With AM05, we obtain for antiperovskite Co4N (+1.5% (001) biaxial strain) a magnetic moment of 1.24 μ_B/atom. Calculations on CaRhCu in Imma with DFT-r2SCAN yield a magnetic moment of 0.00 μ_B/atom. Calculations on Ba2HfNbTe6 in P1, no. 1 with DFT-r2SCAN yield a magnetic moment of 0.00 μ_B/atom. Calculations on VRuRhAl in F-43m, no. 216 with DFT-r2SCAN yield a magnetic moment of 0.25 μ_B/atom. Calculations on Hf2TiN in Immm, no. 71 with DFT-r2SCAN yield a magnetic moment of 0.00 μ_B/atom. Calculations on SrW2O6 in P4/mmm, no. 123 with DFT-r2SCAN yield a magnetic moment of 0.00 μ_B/atom. Calculations on FeNiRh2Pt in P2_1/m, no. 11 with DFT-r2SCAN yield a magnetic moment of 0.00 μ_B/atom. With mBEEF, we obtain for Ni4MnGe3 in Im-3m, no. 229 (remark: not the ground state) a magnetic moment of 0.56 μ_B/atom. With PBEsol+SOC, we obtain for Fe2PtCu8 in C2/m, no. 12 a magnetic moment of 0.50 μ_B/atom. Calculations on Fe2NiPd in C2/m, no. 12 with DFT-r2SCAN yield a magnetic moment of 1.76 μ_B/atom. With DFT-r2SCAN, we obtain for ScTa3Fe7Ni in P3m1, no. 156 a magnetic moment of 1.22 μ_B/atom. With PBE0, we obtain for D022 TaPd3 a magnetic moment of 0.00 μ_B/atom. With r2SCAN+U, we obtain for CsRb2UF6 in R3, no. 146 a magnetic moment of 0.30 μ_B/atom. With r2SCAN+rVV10, we obtain for Hg2TcF5 in C2/m a magnetic moment of 0.40 μ_B/atom. Calculations on FeP2O6 in C2/c, no. 15 with r2SCAN+U yield a magnetic moment of 0.00 μ_B/atom. Calculations on MoReS4 in P-6m2, no. 187 (at 1 GPa) with DFT (LDA) yield a magnetic moment of 0.00 μ_B/atom. Calculations on VPtSe3Te in Cm (+3% biaxial strain in the (100) plane, other dimensions held) with r2SCAN+D3(BJ) yield a magnetic moment of 0.17 μ_B/atom. With DFT-HSE06, we obtain for Cu2FeF6 in C2/c, no. 15 a magnetic moment of 0.00 μ_B/atom. Calculations on BeThN2 in P2_1, no. 4 with r2SCANh yield a magnetic moment of 0.00 μ_B/atom. With DFT-r2SCAN, we obtain for CoRh5Zn4 in P4/mmm, no. 123 a magnetic moment of 0.00 μ_B/atom. Calculations on HfZr4N in C2/c, no. 15 with DFT-r2SCAN yield a magnetic moment of 0.00 μ_B/atom. With r2SCAN+rVV10, we obtain for MgSb2O6 in Pbcn, no. 60 a magnetic moment of 0.00 μ_B/atom. With HSE06+D3, we obtain for KNbB2O6 in Pmn21 a magnetic moment of 0.00 μ_B/atom. Calculations on Mn2AlSi2 in C2/m, no. 12 with DFT-r2SCAN yield a magnetic moment of 0.80 μ_B/atom. With optB86b-vdW, we obtain for Mn2OsSi in Pmmm, no. 47 (lattice parameters set to Mn2FeSi values) a magnetic moment of 0.53 μ_B/atom. With PBEsol+U, we obtain for GdCo2Ge2 in I4/mmm, no. 139 (sheared by +4.5% between the [001] and [100] axes) a magnetic moment of 0.00 μ_B/atom. With DFT-r2SCAN, we obtain for Cs2HfTe3 in C2/c, no. 15 a magnetic moment of 0.00 μ_B/atom. Calculations on Zr2SiN in P6_3/mmc, no. 194 with DFT-r2SCAN yield a magnetic moment of 0.00 μ_B/atom. With r2SCAN+U, we obtain for BaLaPuO6 in P-31c, no. 163 a magnetic moment of 0.11 μ_B/atom. With DFT-r2SCAN, we obtain for Cr2MnC2 in Pnma, no. 62 a magnetic moment of 0.00 μ_B/atom. Calculations on Ce2GeCl2 in P-3m1, no. 164 with r2SCAN+D3(BJ) yield a magnetic moment of 0.39 μ_B/atom. Calculations on CsGeVS5 in P-1, no. 2 with DFT-r2SCAN yield a magnetic moment of 0.00 μ_B/atom.